Simulation summary

* Au12Zn5Al2 (C2/m): DFT (r2SCAN) average volume of gold atoms by Bader partitioning 20.7 Å³, average volume of zinc atoms by Bader partitioning 11.8 Å³, average volume of aluminum atoms by Bader partitioning 6.6 Å³
* SrCaTi2N4 (P4mm): DFT (r2SCAN) root-mean-square displacement of Sr along one axis at 298 K 0.079 Å, root-mean-square displacement of Ca along one axis at 298 K 0.102 Å, root-mean-square displacement of Ti along one axis at 298 K 0.061 Å, root-mean-square displacement of N along one axis at 298 K 0.089 Å
* PtSe2Cl2 (C2/m): r2SCAN+rVV10 distance to the convex hull 0.0 meV per atom, cohesive energy of the solid 3.40 eV/atom, theoretical density 6.20 g/cm^3, formation energy E_f calculated with spin–orbit coupling (SOC) -0.572 eV/atom
* C10H10F6ClN2P (C2/m): r2SCAN+rVV10 (remark: doubtful) harmonic mean of the directional hole effective masses 6.081 m₀
* Na2PbHgCl6 (R3): r2SCAN+rVV10 ab-plane effective electron mass 1.3 m₀, me*[001] 1.1 m₀
* HfZrO4, neutral O vacancy (on the site with bonds of Hf 2.12, Zr 2.15, Hf 2.24, Zr 2.26 Å), ordered ferroelectric, charge 0: RPA+ on HSE06's orbitals (remark: this method missed its lab check) formation energy referenced to half an isolated O2 molecule 6.55 eV
* hexagonal Ge2Sb2Te5 (P-3m1): rev-vdW-DF2 theoretical density 6.17 g/cm^3, E_hull (compound itself excluded from the hull) 22 meV per atom, DOS at EF 0.02 per eV per atom [experiment: density 6.35 g/cm³ (trigonal, single crystal, X-ray density)]
* Ba2TiS4 (Pnma), Nb incorporated on the Ti sublattice, in the growth that favours it most: r2SCAN+rVV10 with HSE06 band edges (remark: further charges may be stable) midgap formation energy 0.23 eV
* HfAuCuZn (F-43m): optB86b-vdW formation energy per atom -0.32 eV/atom
* YPt2Pd (P4/mmm): DFT (r2SCAN) formation energy per atom -1.02 eV/atom
* La2YSnO (P4/mmm): DFT (r2SCAN) La-5d N(EF) per eV per La atom 0.91, La-4f N(EF) per eV per La atom 0.18, Y-4d N(EF) per eV per Y atom 0.90, Sn-5s N(EF) per eV per Sn atom 0.029, Sn-5p N(EF) per eV per Sn atom 0.35, O-2p N(EF) per eV per O atom 0.052
* AmCd3P3 (P63/mmc): DFT (r2SCAN) absolute local spin moment on Am including SOC 5.87 Bohr magnetons
* In6AsSb5 (Pmmm): DFT (r2SCAN) near-Fermi-level density of states (DOS, window half-width ≈ 0.4 eV) 0.480 states/eV per atom
* Li3Ni(PO4)2 (C2/m): r2SCAN+U formation energy per atom -2.28 eV/atom
* LaTi7O12 (P1), gap: own, wavelength: 589, thickness: 30: r2SCAN+U theoretical energy of the absorption threshold above the fundamental gap 0.12 eV, theoretical Kane energy at the minimum direct band gap 0.06 eV, n at 589 nm 1.99, double refraction for 589 nm light 0.103
* La2AgGa3Al4 (P-4m2): DFT (r2SCAN) reflection dip wavelength λ_dip 460 nm, dip reflectivity R_dip 57 %
* YMnInBr6 (P-31c): r2SCAN+U+rVV10 highest spin moment in any atom-centred sphere 4.56 Bohr magnetons
* Ba3Pt2As4 (C2/m): hybrid DFT (HSE06) theoretical E_gap with SO coupling 0.00 eV
* CaCuScSe3 (Cmcm): DFT (r2SCAN) Vzz at the Ca nucleus -1.18 ×10²¹ V/m², electric field gradient asymmetry η at the calcium nucleus 0.87, unsigned quadrupole coupling constant (QCC) of Ca 1.17 MHz, maximum calcium nuclear quadrupole resonance (NQR) frequency 0.230 MHz, Vzz at the Cu nucleus 0.98 ×10²¹ V/m², electric field gradient asymmetry η at the copper nucleus 0.13
* Fr4CrS4 (P42/nmc): r2SCAN+rVV10 distance to the convex hull 0.0 meV per atom, theoretical density 5.32 g/cm^3, formation energy E_f calculated with spin–orbit coupling (SOC) -1.220 eV/atom
* Rh3PtSn2 (Pmc21): DFT (r2SCAN) σ_abs/V for a small spherical nanoparticle in water at λ = 400–700 nm 17 μm²/μm³, σ_abs/V for a small spherical nanoparticle in water at λ = 700–1350 nm 4.1 μm²/μm³
* BaSrMgP2 (Cmc21), temperature: 900, bands: hse06, carriers: electrons, doping: 19: r2SCAN's bands fitted to HSE06's (with spin-orbit coupling) bandgap of the input band structure (HSE06 with SOC) 1.62 eV
* tetragonal CuInS2(110)/cubic CuCl(110) heterojunction: r2SCAN+rVV10 with dielectric-dependent hybrid r2SCAN band edges (remark: this method missed its lab check) valence band lineup (CuInS2 measured from CuCl) 0.50 eV, conduction band lineup (CuInS2 measured from CuCl) -1.39 eV
* MgSe2O5 (Pbcn), at 300 K: DFT (r2SCAN) κL 3.1 W/mK, κ_lat without phonon-isotope scattering 3.1 W/mK, lattice thermal conductivity at a grain size of 100 nm 2.3 W/mK, lattice heat diffusivity 1.3 mm²/s, CV 2.34 MJ/(m³ K), heat-capacity-weighted anharmonic phonon linewidth as a percentage of frequency 2.2
* SrScRhS4 (P21/c): DFT (r2SCAN) theoretical density 4.33 g/cm^3, E_hull (compound itself excluded from the hull) 75 meV per atom, cohesive energy of the solid 4.95 eV/atom
* Ga3BAs4 (P1), neutral As vacancy (site 1 of 4), 32-atom cell, from the pure elements: SevenNet-l3i5 (machine-learned potential) defect formation enthalpy ΔHf 1.81 eV
* La2MgAl2O7 (P-421m): DFT (r2SCAN) modulus of rigidity (G) 51 GPa, E-modulus 134 GPa
* NbPd6Sb (P4/mmm): DFT (r2SCAN) g(EF) 0.60 per eV per atom
* ordered Ba0.5Sr0.5O (R-3m): an optimally tuned hybrid (PBE-based, with a spin-orbit correction) theoretical band gap indirectness (E_dir − Eg) from the optimally tuned hybrid 0.00 eV
* FeGaSn (F-43m): rSCAN (remark: not the ground state; doubtful) volume per atom 17.2 Å3/atom
* Sr4La2Sb3O2 (I4/mmm): r2SCAN+rVV10 Sr-4d N(EF) per eV per Sr atom 0.20, La-5d N(EF) per eV per La atom 1.25, La-4f N(EF) per eV per La atom 0.14, Sb-5s N(EF) per eV per Sb atom 0.002, Sb-5p N(EF) per eV per Sb atom 0.052, O-2p N(EF) per eV per O atom 0.051
* Mn3O5 (P-1), (01-2) slab, O-terminated, with O and O beneath: DFT (r2SCAN) change in distance of the outermost O atoms from the slab midplane on relaxation -0.17 Å